Calculated properties

Calculations on CaLa2YRu (P4/mmm) with r²SCAN yield a states at the Fermi level per eV per atom of its element (Ca 3d) of 0.52, a states at the Fermi level per eV per atom of its element (La 5d) of 1.11, a states at the Fermi level per eV per atom of its element (La 4f) of 0.10, a states at the Fermi level per eV per atom of its element (Y 4d) of 0.89 and a states at the Fermi level per eV per atom of its element (Ru 4d) of 0.19.

Calculations on LaCu3Pd4O12 (Im-3) with r²SCAN+U yield a states at the Fermi level per eV per atom of its element (La 5d) of 0.007, a states at the Fermi level per eV per atom of its element (La 4f) of 0.004, a states at the Fermi level per eV per atom of its element (Cu 3d) of 0.045, a states at the Fermi level per eV per atom of its element (Pd 4d) of 0.56 and a states at the Fermi level per eV per atom of its element (O 2p) of 0.15.

With r²SCAN, we obtain for TbCoSi (P4/nmm) a states at the Fermi level per eV per atom of its element (Tb 5d) of 0.49, a states at the Fermi level per eV per atom of its element (Co 3d) of 0.41 and a states at the Fermi level per eV per atom of its element (Si 3p) of 0.24.

Calculations on NbVAl2 (I4/mmm) with r²SCAN yield a states at the Fermi level per eV per atom of its element (Nb 4d) of 0.60, a states at the Fermi level per eV per atom of its element (V 3d) of 0.80 and a states at the Fermi level per eV per atom of its element (Al 3p) of 0.12.

Calculations on RuPd7Pt4 (P-3m1) with r²SCAN yield a states at the Fermi level per eV per atom of its element (Ru 4d) of 1.41, a states at the Fermi level per eV per atom of its element (Pd 4d) of 1.40 and a states at the Fermi level per eV per atom of its element (Pt 5d) of 1.34.

Calculations on La2Ir4Sn3Sb (P-4m2) with r²SCAN yield a states at the Fermi level per eV per atom of its element (La 5d) of 0.54, a states at the Fermi level per eV per atom of its element (La 4f) of 0.064, a states at the Fermi level per eV per atom of its element (Ir 5d) of 0.30, a states at the Fermi level per eV per atom of its element (Sn 5s) of 0.028, a states at the Fermi level per eV per atom of its element (Sn 5p) of 0.29 and a states at the Fermi level per eV per atom of its element (Sb 5s) of 0.010.

Calculations on Sc2Ta3C4 (C2/m) with r²SCAN yield a states at the Fermi level per eV per atom of its element (Sc 3d) of 0.42, a states at the Fermi level per eV per atom of its element (Ta 5d) of 0.45 and a states at the Fermi level per eV per atom of its element (C 2p) of 0.11.

With r²SCAN, we obtain for Sc8RhPd2 (C2/m) a states at the Fermi level per eV per atom of its element (Sc 3d) of 0.86, a states at the Fermi level per eV per atom of its element (Rh 4d) of 0.13 and a states at the Fermi level per eV per atom of its element (Pd 4d) of 0.12.

Calculations on TiNi15Sb4 (P4/mmm) with r²SCAN yield a states at the Fermi level per eV per atom of its element (Ti 3d) of 0.46, a states at the Fermi level per eV per atom of its element (Ni 3d) of 0.81, a states at the Fermi level per eV per atom of its element (Sb 5s) of 0.019 and a states at the Fermi level per eV per atom of its element (Sb 5p) of 0.59.

With r²SCAN, we obtain for MgZrNiPt (F-43m) a states at the Fermi level per eV per atom of its element (Zr 4d) of 0.60, a states at the Fermi level per eV per atom of its element (Ni 3d) of 0.42 and a states at the Fermi level per eV per atom of its element (Pt 5d) of 0.22.

With r²SCAN, we obtain for Nb12RuAu3 (Pmmm) a states at the Fermi level per eV per atom of its element (Nb 4d) of 1.28, a states at the Fermi level per eV per atom of its element (Ru 4d) of 0.42 and a states at the Fermi level per eV per atom of its element (Au 5d) of 0.30.

With r²SCAN, we obtain for La3YNi8 (R3m) a states at the Fermi level per eV per atom of its element (La 5d) of 0.35, a states at the Fermi level per eV per atom of its element (La 4f) of 0.051, a states at the Fermi level per eV per atom of its element (Y 4d) of 0.37 and a states at the Fermi level per eV per atom of its element (Ni 3d) of 0.34.

Calculations on MnCo4Ga3 (R-3m) with r²SCAN yield a states at the Fermi level per eV per atom of its element (Mn 3d) of 0.33, a states at the Fermi level per eV per atom of its element (Co 3d) of 0.57, a states at the Fermi level per eV per atom of its element (Ga 4s) of 0.027 and a states at the Fermi level per eV per atom of its element (Ga 4p) of 0.20.

With r²SCAN, we obtain for CeRuSiH (P4/nmm) a states at the Fermi level per eV per atom of its element (Ce 5d) of 0.39, a states at the Fermi level per eV per atom of its element (Ce 4f) of 0.95, a states at the Fermi level per eV per atom of its element (Ru 4d) of 0.33, a states at the Fermi level per eV per atom of its element (Si 3p) of 0.19 and a states at the Fermi level per eV per atom of its element (H 1s) of 0.017.

With r²SCAN, we obtain for CrPd6Bi (P4/mmm) a states at the Fermi level per eV per atom of its element (Cr 3d) of 1.77, a states at the Fermi level per eV per atom of its element (Pd 4d) of 0.57, a states at the Fermi level per eV per atom of its element (Bi 6s) of 0.074 and a states at the Fermi level per eV per atom of its element (Bi 6p) of 0.38.

Calculations on NbNiRu (Amm2) with r²SCAN yield a states at the Fermi level per eV per atom of its element (Nb 4d) of 0.70, a states at the Fermi level per eV per atom of its element (Ni 3d) of 0.74 and a states at the Fermi level per eV per atom of its element (Ru 4d) of 0.65.

With r²SCAN, we obtain for Ba8PdGa2 (C2/m) a states at the Fermi level per eV per atom of its element (Ba 5d) of 0.50, a states at the Fermi level per eV per atom of its element (Pd 4d) of 0.068, a states at the Fermi level per eV per atom of its element (Ga 4s) of 0.008 and a states at the Fermi level per eV per atom of its element (Ga 4p) of 0.76.

Calculations on TiNb2Pd (P4mm) with r²SCAN yield a states at the Fermi level per eV per atom of its element (Ti 3d) of 0.85, a states at the Fermi level per eV per atom of its element (Nb 4d) of 0.79 and a states at the Fermi level per eV per atom of its element (Pd 4d) of 0.27.

With r²SCAN, we obtain for La2NiRh3Ge4 (P-4m2) a states at the Fermi level per eV per atom of its element (La 5d) of 0.67, a states at the Fermi level per eV per atom of its element (La 4f) of 0.082, a states at the Fermi level per eV per atom of its element (Ni 3d) of 0.70, a states at the Fermi level per eV per atom of its element (Rh 4d) of 0.55, a states at the Fermi level per eV per atom of its element (Ge 4s) of 0.042 and a states at the Fermi level per eV per atom of its element (Ge 4p) of 0.41.

With r²SCAN, we obtain for LiYbSb (Pnma) a states at the Fermi level per eV per atom of its element (Yb 5d) of 0.083, a states at the Fermi level per eV per atom of its element (Yb 4f) of 0.66, a states at the Fermi level per eV per atom of its element (Sb 5s) of 0.001 and a states at the Fermi level per eV per atom of its element (Sb 5p) of 0.028.

Calculations on ThCr2Si2-type SmIr2Si2 with r²SCAN yield a states at the Fermi level per eV per atom of its element (Sm 5d) of 0.63, a states at the Fermi level per eV per atom of its element (Ir 5d) of 0.32 and a states at the Fermi level per eV per atom of its element (Si 3p) of 0.20.

With r²SCAN, we obtain for ScAg2Sb (P4/mmm) a states at the Fermi level per eV per atom of its element (Sc 3d) of 0.62, a states at the Fermi level per eV per atom of its element (Ag 4d) of 0.042, a states at the Fermi level per eV per atom of its element (Sb 5s) of 0.006 and a states at the Fermi level per eV per atom of its element (Sb 5p) of 0.11.

With r²SCAN, we obtain for ordered Ta0.625Nb0.375 (P4/mmm) a states at the Fermi level per eV per atom of its element (Ta 5d) of 1.08 and a states at the Fermi level per eV per atom of its element (Nb 4d) of 1.17.

With r²SCAN, we obtain for TiPt3Al2 (P-3m1) a states at the Fermi level per eV per atom of its element (Ti 3d) of 1.19, a states at the Fermi level per eV per atom of its element (Pt 5d) of 0.32 and a states at the Fermi level per eV per atom of its element (Al 3p) of 0.26.